{"compound": "cobalt monoboride", "space_group": "Pnma", "method": "AM05", "unit cell volume [Å³]": 59.92, "number of formula units Z": 4, "volume per atom [Å³]": 7.490}